Simulation summary

LaAu2(SO4)4 in C2/m (at 300 K) was studied in r²SCAN, where its wavenumber below which modes carry 50% of the heat in a polycrystal with 100 nm grains equals 47 cm⁻¹ and its wavenumber below which modes carry 90% of the heat in a polycrystal with 100 nm grains equals 215 cm⁻¹.
K2MnNb6Cl18 in R-3 (at 300 K) was studied in r2SCAN+U, where its lattice contribution to the thermal conductivity equals 0.62 W m⁻¹ K⁻¹, its isotopically pure κph equals 0.63 W m⁻¹ K⁻¹, its polycrystalline lattice thermal conductivity (100 nm grain size) equals 0.53 W m⁻¹ K⁻¹, its lattice component of thermal diffusivity equals 0.37 mm²/s, its isochoric heat capacity Cv equals 1.66 MJ/(m³ K) and its specific-heat-weighted anharmonic phonon linewidth in percent of frequency equals 5.2.
ZnSe in Fm-3m was studied in r²SCAN, where its modulus of rigidity (G) equals 41.1 GPa, its Young's modulus (Y) equals 106 GPa, its Poisson's ratio ν equals 0.28, its density equals 6.38 g/cm^3, its B equals 81.6 GPa and its elastic anisotropy index Aᵁ equals 0.08. When ZnSe (F-43m) is measured, the shear modulus is 29.1 GPa, the Poisson's ratio is 0.28 (polycrystal, CVD) and the density is 5.26 g/cm³ (theoretical density). When ZnSe (zincblende, F-43m) is measured, the Young's modulus is 67 GPa and the bulk modulus is 62.4 GPa.
Within r2SCAN with spin–orbit coupling, orthorhombic tungsten diphosphide (remark: The undoped crystal's own electrons and holes change the coefficient by 10 μV/K or more up to 10²¹ per cm³ at 300 K, up to 10²¹ at 600 K and up to 10²¹ at 900 K, and the second set's often at heavier doping and lower temperature too. Those values hang on the overlap, and on giving electrons and holes the same relaxation time. r2SCAN can close a real gap. HSE06 gives these bands no gap) is found to have an undoped a-axis Seebeck coefficient at 300 K of 4 uV/K, an undoped a-axis Seebeck coefficient at 600 K of 5 uV/K, an undoped a-axis Seebeck coefficient at 900 K of 3 uV/K, an intrinsic Seebeck coefficient along the b axis at 300 K of -11 uV/K, an intrinsic Seebeck coefficient along the b axis at 600 K of -21 uV/K and an intrinsic Seebeck coefficient along the b axis at 900 K of -27 uV/K.
Within r²SCAN, In2HfF11 in Ibam is found to have a magnetic moment of 0.07 μB/atom.
Within r2SCAN with HSE06 band edges, F incorporated on the S sublattice (F_S) in AgBiS2 (silver bismuth disulfide) in R-3m (in the growth that favours it most) (remark: further charges may be stable) is found to have an E_form (EF at midgap) of 0.70 eV.
N-type carriers in YRhTe in F-43m was studied in r2SCAN with spin–orbit coupling (remark: The undoped crystal's own electrons and holes change the coefficient by 10 μV/K or more up to 10¹⁸ per cm³ at 600 K and up to 10¹⁹ at 900 K, and the second set's often at heavier doping and lower temperature too. Those values hang on the gap, and on giving electrons and holes the same relaxation time. r2SCAN usually makes a gap too narrow. HSE06 gives these bands a gap of 0.79 eV), where its (S²σ/τ)_max at T = 300 K subject to abs(S) ≥ 100 μV/K equals 18 ×10¹⁰ W/(m K² s).
Within r²SCAN, Mg2Hf4CN in P-3m1 is found to have a cell volume per atom of 17.7 Å³ per atom.
Within a learned potential, a-La0.6Si0.35Y0.05O1.675 is found to have a density of 5.106 g/cm^3, a number density n of 66.111 atoms/nm³ and an average cation coordination number of 6.079.
Within r²SCAN, the 119Sn Mössbauer effect in Sr3Pd2Sn3 in C2/m is found to have a mean isomer shift δ with respect to CaSnO3 or SnO2 of 2.07 mm/s.
Within HSE06 with spin–orbit coupling, p-type transport in X1-lanthanum oxyorthosilicate is found to have a (PF/τ)_max (300 K) of 4.7 ×10¹⁰ W/(m K² s), a (PF/τ)_max (600 K) of 6.8 ×10¹⁰ W/(m K² s) and a (PF/τ)_max (900 K) of 7.5 ×10¹⁰ W/(m K² s).
Within HSE06, the (101) surface of GdNbO4 in I41/a (14.2 Å film) is found to have an E_vac − E_VBM of 6.32 eV.
Within r²SCAN, AuIrF6 in P-1 is found to have an effective mass of electrons at an angle of 8° to [101] of 2.2 m₀, an effective mass of electrons at an angle of 15° to [10−1] of 5.1 m₀ and an electron effective mass m* along a direction tilted 11° from the reciprocal axis b* of 17 m₀.
AgAsS in Pnma was studied in r²SCAN, where its mean phonon frequency ⟨ω⟩ for Ag atoms equals 72 cm⁻¹, its mean phonon frequency ⟨ω⟩ for As atoms equals 169 cm⁻¹ and its mean phonon frequency ⟨ω⟩ for S atoms equals 240 cm⁻¹.
Cr2GeTe6 in P-31m was studied in r2SCAN+rVV10, where its theoretical monolayer band gap equals 0.00 eV.
MgCrV(PO4)2F2 in P1 was studied in r2SCAN+U, where its hole mass along an axis tilted 5° from [111] equals 31 m₀ and its hole mass along an axis tilted 12° from [11−1] equals 41 m₀.